Computed values

MgHf2O5 (Cmcm); HSE06; magnetic moment: 0.00 μB/formula unit